First-principles data

According to PBEsol+DMFT, Nb2AlC MAX phase (space group P63/mmc) (+2.4% uniaxial strain along [11-20]) has a γel of 4.556 mJ/(mol K²). Experiment gives unstrained Nb2AlC (MAX phase, P63/mmc) a Sommerfeld coefficient of 6 mJ/(mol K²) (low-temperature heat capacity).
At the PBEsol+DMFT level, B20 MnSi (space group P213) shows a γel of 11.062 mJ/(mol K²). When MnSi (P213) is measured, the Sommerfeld coefficient is 36 mJ/(mol K²).
According to PBEsol+DMFT, TiZrTe₄ (space group P2/m, No. 10) (-3% strain applied along the [001] axis) has a γel of 5.778 mJ/(mol K²).
According to PBEsol+DMFT, Ni₄PtHf (space group F4̄3m, No. 216) has a γel of 19.626 mJ/(mol K²).
At the PBEsol+DMFT level, AuNi₆Pt (space group P4/mmm, No. 123) (-0.75% biaxial strain parallel to (001)) shows a γel of 99.52 mJ/(mol K²).
At the PBEsol+DMFT level, La2NiAs2 (space group I4/mmm) shows a γel of 1.635 mJ/(mol K²).
According to PBEsol+DMFT, WNb₂Zr (space group P4/mmm, No. 123) has a γel of 13.784 mJ/(mol K²).
At the PBEsol+DMFT level, SnInNi (space group Ima2, No. 46) shows a γel of 4.191 mJ/(mol K²).
According to PBEsol+DMFT, NbHfAsP (space group P6̄m2, No. 187) has a γel of 4.724 mJ/(mol K²).
According to PBEsol+DMFT, ZrVS₂Se₂ (space group C2/m, No. 12) has a γel of 25.212 mJ/(mol K²).
According to PBEsol+DMFT, Ni₂ZrP₂ (space group I4/mmm, No. 139) (+1% biaxial strain parallel to (100)) has a γel of 4.870 mJ/(mol K²).
At the PBEsol+DMFT level, Co₉B₂Ge₄ (space group I4̄2m, No. 121) (+1.5% strain applied along the [001] axis) shows a γel of 60.86 mJ/(mol K²).
According to PBEsol+DMFT, Al₃Fe₄ (space group I4/mmm, No. 139) has a γel of 187.53 mJ/(mol K²).
At the PBEsol+DMFT level, GaFe₃Ta₂ (space group P6₃/mmc, No. 194) shows a γel of 86.88 mJ/(mol K²).
According to PBEsol+DMFT, Al₃Ga₂RuSc₃ (space group P6̄2m, No. 189) has a γel of 10.332 mJ/(mol K²).
According to PBEsol+DMFT, Fe3InSn2 (space group P6/mmm) has a γel of 200.22 mJ/(mol K²).
According to PBEsol+DMFT, Ni₄PtZr (space group F4̄3m, No. 216) (external pressure of 5 GPa) has a γel of 22.032 mJ/(mol K²).
At the PBEsol+DMFT level, RhW₃ (space group Pm3̄m, No. 221) shows a γel of 9.652 mJ/(mol K²).
According to PBEsol+DMFT, the (100) surface of SmCoSb2 (space group P4/nmm) (8.6 Å film) has a γel of 16.544 mJ/(mol K²).
According to PBEsol+DMFT, γ''-iron mononitride (FeN) has a γel of 4.748 mJ/(mol K²).
At the PBEsol+DMFT level, AlCd₃Ni₄ (space group I4/mmm, No. 139) (with the lattice vectors of Pd₄Cd₃Al) shows a γel of 20.224 mJ/(mol K²).
At the PBEsol+DMFT level, IrCoNb₂Zr₂Si₄ (space group C222, No. 21) shows a γel of 35.82 mJ/(mol K²).
According to PBEsol+DMFT, In₃Rh₂ (space group P3̄m1, No. 164) (-0.8% strain applied along the [0001] axis) has a γel of 8.170 mJ/(mol K²).
According to PBEsol+DMFT, Al₅NbW₂ (space group I4/mmm, No. 139) (with the lattice vectors of Ti₂NbAl₅) has a γel of 11.568 mJ/(mol K²).
According to PBEsol+DMFT, MoWTa₂ (space group Fm3̄m, No. 225) has a γel of 6.468 mJ/(mol K²).
At the PBEsol+DMFT level, AlB2-type chromium diboride (CrB2) (space group P6/mmm, No. 191) shows a γel of 18.393 mJ/(mol K²). Experimentally, it has a Sommerfeld coefficient of 13.59 mJ/(mol K²).
According to PBEsol+DMFT, Co₈AgNiPt₂ (space group P2/m, No. 10) (-2% strain applied along the [010] axis) has a γel of 260.2 mJ/(mol K²).
At the PBEsol+DMFT level, Co₂CuScC (space group P4/mmm, No. 123) shows a γel of 11.575 mJ/(mol K²).
According to PBEsol+DMFT, ZnCo₄ (space group I4/m, No. 87) has a γel of 69.55 mJ/(mol K²).
According to PBEsol+DMFT, RuSi₂ (space group P4/mmm, No. 123) has a γel of 1.944 mJ/(mol K²).
According to PBEsol+DMFT, TiV5 (space group P2/m) has a γel of 33.876 mJ/(mol K²).
According to PBEsol+DMFT, the (100) facet of Rh₂DySi₂ (space group I4/mmm, No. 139) (film thickness 4.0 Å) has a γel of 9.760 mJ/(mol K²).